Task: estimate the DFT-r2SCAN result for ScNiIr (space group #74).
Answer: mean imaginary part of the interband dielectric function from 800 to 2500 nm 49

Q: What does MACE-MPA-0 (machine-learned potential) give for TaNi3Si5 (space group Imm2)?
A: The GH is 52.44 GPa, the Young's modulus E in the Hill approximation is 142.5 GPa, the Poisson's ratio (Voigt–Reuss–Hill average) is 0.359, the polycrystalline longitudinal elastic wave velocity vl is 6.045 km s⁻¹, the S-wave velocity of the polycrystalline material is 2.837 km s⁻¹ and the Debye temperature derived from elastic moduli is 393.7 K.

Q: What does DFT-r2SCAN give for 189Os Mössbauer spectroscopy of Fr3Os2O8 (space group #166)?
A: The isomer shift δ at the Os site referred to the iridium-189 source is -2.01 mm/s.

Q: What does DFT-r2SCAN give for YNbNi2Sn2 (space group Pmn21)?
A: The hole mass along the b-axis is 0.93 m_e, the effective mass of holes in the c direction is 1.2 m_e and the mh* (∥ a) is 1.7 m_e.

Q: What does r²SCANh give for MgZnTi2O6 (space group #146)?
A: The magnetization M is 0.00 Bohr magnetons per atom.

Q: What does DFT-HSE06 give for the (110) surface of Fe2CoPtNi2 (space group P4mm) (3.6 Å film)?
A: The workfunction is 4.51 eV.

Q: What does HSE06 + SOC give for the In0.5Ga0.5Sb/In0.1875Al0.8125Sb heterojunction on In0.25Al0.75Sb(001)?
A: The conduction band offset of In0.1875Al0.8125Sb with respect to In0.5Ga0.5Sb is 0.761 eV, the valence band offset of In0.5Ga0.5Sb with respect to In0.1875Al0.8125Sb is 0.411 eV, the calculated bandgap of In0.5Ga0.5Sb is 0.271 eV and the calculated bandgap of In0.1875Al0.8125Sb is 1.44 eV.

Q: What does DFT-r2SCAN give for Ti4ZnGeN2 (space group #187)?
A: The width of the photon-energy range with hyperbolic dispersion is 0.00 eV and the mean imaginary part of the interband dielectric function from 800 to 2500 nm is 45.

Q: What does r²SCAN+rVV10 with HSE06 band edges give for I4/mmm Pt2Si(101) on C2/m AlNbO4(001), fit 2 (remark: this method failed a lab check: a barrier's change between two metals on one substrate)?
A: The Schottky barrier to the conduction band is 1.28 eV and the Schottky barrier to the valence band is 3.83 eV.

Q: What does r²SCAN+rVV10 give for YbOBr (space group #129)?
A: The m(Yb) is 0.91 Bohr magnetons and the m(O) is 0.07 Bohr magnetons.

Q: What does DFT-HSE06 give for Ti2CSi MAX phase (+1.5% (0001) biaxial strain, out-of-plane dimension fixed)?
A: The softest optical mode frequency at q = 0 (negative if unstable) is 118.2 cm-1.

Task: estimate the r²SCAN+rVV10 result for LaAuS2 (space group #11).
Answer: C44 6.0 GPa, C55 28.1 GPa, C66 14.8 GPa, C15 12.7 GPa, C25 13.4 GPa and C35 16.3 GPa

Task: estimate the DFT-r2SCAN result for Ta4AuGaC2 (space group P-6m2).
Answer: optical dielectric constant (real part, 633 nm) -0.28 and imaginary part of the dielectric function at 633 nm 22

Task: estimate the DFT-r2SCAN result for Cu4O(PO4)2 (space group #62) (temperature: 300 K).
Answer: phonon frequency at which cumulative κ_lat reaches 50% of the total 39 cm-1 and phonon frequency at which cumulative κ_lat reaches 90% of the total 224 cm-1

Q: What does r²SCAN+rVV10 give for Rb2Mg2Te3 (space group #62)?
A: The calculated minimum direct energy gap is 2.07 eV.

Task: estimate the DFT-r2SCAN result for Y2MnIr3P4 (space group #115).
Answer: E_form -1.07 eV per atom

Q: What does r²SCAN+rVV10 shifted to the HSE06 gap give for C18H10Cl2 (space group P-1)?
A: The index of refraction at 589 nm along a principal axis tilted 6° from a is 1.62, the refractive index at 589 nm in a direction 28° from the b axis is 2.66 and the principal index of refraction at λ = 589 nm with vibration direction 26° from c is 2.95.

Q: What does DFT-r2SCAN give for CaNbO3 (space group Pnma)?
A: The bulk modulus divided by modulus of rigidity is 2.19, the compressional wave velocity is 7.66 km s⁻¹, the transverse sound velocity is 4.08 km s⁻¹, the average sound speed v_avg is 4.56 km s⁻¹, the T_Debye is 589 K and the κL,min is 1.7 W m-1 K-1.

Q: What does r²SCAN+U give for miguelromeroite (Mn5(HAsO4)2(AsO4)2·4H2O)?
A: The volume magnetization μ0M is 0.14 T.

Q: What does DFT-r2SCAN give for Mn4InSnC2 (space group P-6m2)?
A: The DOS at EF is 0.38 per eV per atom.

Q: What does DFT (LDA) give for ZrWGeS6 (space group P3m1)?
A: The DOS within ~0.2 eV of EF is 0.218 states/eV per atom.

Task: estimate the DFT-r2SCAN result for Sr2MnIr3Ge4 (space group P-4m2).
Answer: ρλ along the worst axis 65.7 ×10⁻¹⁶ Ω m²

Task: estimate the DFT-r2SCAN result for Mg4SSe3 (space group #221) (pressure: 3 GPa).
Answer: a-axis lattice constant 5.329 Å, volumetric mass density 4.017 g/cm³, mean nearest-neighbour (NN) spacing 2.665 Å, shortest S nearest-neighbour distance 2.665 Å, distance from S to its farthest first-shell neighbor 2.665 Å and ΔV/V0 -3.876 %

Q: What does DFT-r2SCAN give for Sc4PdCu2In (space group #166)?
A: The ρλ along the worst axis is 13.4 ×10⁻¹⁶ Ω m².

Task: estimate the r²SCAN+U result for the (110) surface of NiTi2O5 (space group #63).
Answer: surface formation energy 0.81 J m⁻²

Q: What does r²SCAN+rVV10 give for C14H12IN3O6 (space group #2)?
A: The E_hull is 400 meV/atom, the atomisation energy per atom is 4.87 eV per atom, the volumetric mass density is 1.94 g/cm³ and the formation energy with SOC is -0.182 eV per atom.

Q: What does DFT-r2SCAN give for KPa2S3 (space group #194)?
A: The magnetization M is 0.16 Bohr magnetons per atom.

Q: What does DFT (LDA) give for wurtzite GaN (+3% (10-10) biaxial strain)?
A: The calculated Eg (direct) is 1.443 eV.
Experiment gives unstrained GaN (wurtzite, P63mc) a band gap of 3.4 eV (at Γ).

Q: What does DFT-r2SCAN give for the (111) surface of Mg7CdTa16O48 (space group #69)?
A: The surface formation energy is 1.54 J m⁻².

Q: What does PBE0-1/3+SOC give for Ba2MgCl6 (space group #189) (remark: without LO-TO splitting)?
A: The highest-frequency Γ mode without LO–TO splitting is 256 cm-1.

Q: What does DFT-r2SCAN give for K3ScV2O8 (space group #164)?
A: The conduction-band Fröhlich electron–phonon coupling constant is 4.64, the Eb (electron polaron) is 260 meV, the m*_pol (electron) is 5.6 m_e, the hole–LO-phonon Fröhlich coupling αh is 6.67 and the effective longitudinal optical phonon frequency is 52 meV.

Task: estimate the r²SCAN + SOC result for C24H31BN9Tl (space group #160).
Answer: SOC-induced valence-band spin splitting 0.00 meV and spin-orbit-induced spin splitting in the conduction band 0.00 meV